{"compound": "SmThN2Br", "space_group": "P3m1", "system": "temperature: 300", "method": "Boltzmann equation in PET-OMat, on a structure that the potential relaxed and DFT didn't", "κC/(κP + κC) at 300 K (phonon BTE, ML potential) [%]": 1, "τ_4ph⁻¹/τ_tot⁻¹ for heat-carrying phonons at T = 300 K (machine-learned potential, Boltzmann equation) [%]": 16, "phonon MFP at 50% of cumulative κL at 300 K from the Boltzmann transport equation with an MLIP [nm]": 32.4}
{"compound": "Cs₂Cu₂TiSe₄", "space_group": "P4₂/mcm", "system": "temperature: 300", "method": "Boltzmann equation in PET-MAD, on a structure that the potential relaxed and DFT didn't", "κC/(κP + κC) at 300 K (phonon BTE, ML potential) [%]": 10, "τ_4ph⁻¹/τ_tot⁻¹ for heat-carrying phonons at T = 300 K (machine-learned potential, Boltzmann equation) [%]": 16, "phonon MFP at 50% of cumulative κL at 300 K from the Boltzmann transport equation with an MLIP [nm]": 15.0}
{"compound": "KCuTe", "space_group": "P6₃/mmc", "system": "temperature: 300", "method": "Boltzmann equation in PET-MAD, on a structure that the potential relaxed and DFT didn't", "κC/(κP + κC) at 300 K (phonon BTE, ML potential) [%]": 3, "τ_4ph⁻¹/τ_tot⁻¹ for heat-carrying phonons at T = 300 K (machine-learned potential, Boltzmann equation) [%]": 14, "phonon MFP at 50% of cumulative κL at 300 K from the Boltzmann transport equation with an MLIP [nm]": 21.7}
{"compound": "BiScO₄", "space_group": "Cmmm", "system": "temperature: 300", "method": "Boltzmann equation in PET-MAD, on a structure that the potential relaxed and DFT didn't", "κC/(κP + κC) at 300 K (phonon BTE, ML potential) [%]": 1, "τ_4ph⁻¹/τ_tot⁻¹ for heat-carrying phonons at T = 300 K (machine-learned potential, Boltzmann equation) [%]": 5, "phonon MFP at 50% of cumulative κL at 300 K from the Boltzmann transport equation with an MLIP [nm]": 50.0}
{"compound": "ScGaO₃", "space_group": "R3c", "system": "temperature: 300", "method": "Boltzmann equation in PET-OMAD, on a structure that the potential relaxed and DFT didn't", "κC/(κP + κC) at 300 K (phonon BTE, ML potential) [%]": 7, "τ_4ph⁻¹/τ_tot⁻¹ for heat-carrying phonons at T = 300 K (machine-learned potential, Boltzmann equation) [%]": 6, "phonon MFP at 50% of cumulative κL at 300 K from the Boltzmann transport equation with an MLIP [nm]": 31.5}
{"compound": "ZnRh2O4", "space_group": "Fd-3m", "system": "temperature: 300", "method": "Boltzmann equation in PET-MAD, on a structure that the potential relaxed and DFT didn't", "κC/(κP + κC) at 300 K (phonon BTE, ML potential) [%]": 1, "τ_4ph⁻¹/τ_tot⁻¹ for heat-carrying phonons at T = 300 K (machine-learned potential, Boltzmann equation) [%]": 7, "phonon MFP at 50% of cumulative κL at 300 K from the Boltzmann transport equation with an MLIP [nm]": 146.9}